Computed values

We ran DFT (r2SCAN) on cubic La4NiIn12 [Im-3m, no. 229] and found that its N(EF) is 0.26 per eV per atom. We ran DFT (r2SCAN) on cubic Mg6VH16 [Fm-3m, no. 225] and found that its N(EF) is 0.050 per eV per atom. When Mg3Ga12Al [P4/mmm] is calculated with DFT (r2SCAN), the N(EF) is 0.32 per eV per atom. When Ca2Au3Zn4Al [P-4m2] is calculated with DFT (r2SCAN), the N(EF) is 0.44 per eV per atom. We ran DFT (r2SCAN) on orthorhombic Sc2Pd5Si3 [Cmc2_1, no. 36] and found that its N(EF) is 0.46 per eV per atom. We ran DFT (r2SCAN) on tetragonal TiTaW6 [P4/mmm, no. 123] and found that its N(EF) is 0.53 per eV per atom. When Y5Pd2In4 [Pbam] is calculated with DFT (r2SCAN), the N(EF) is 0.59 per eV per atom. We ran DFT (r2SCAN) on monoclinic Ca2CuAg [P2_1/m, no. 11] and found that its N(EF) is 0.57 per eV per atom. We ran r²SCAN+rVV10 on tetragonal Sc5Bi4Te [I4/m, no. 87] and found that its N(EF) is 0.29 per eV per atom. We ran DFT (r2SCAN) on rhombohedral Cu3ZnSi [R-3m, no. 166] and found that its N(EF) is 0.25 per eV per atom. We ran DFT (r2SCAN) on Mg2Ag3Ga8 [C2/m] and found that its N(EF) is 0.32 per eV per atom. When monoclinic CuGaTiTe3 [P2_1/m, no. 11] is calculated with r²SCAN+rVV10, the N(EF) is 0.10 per eV per atom.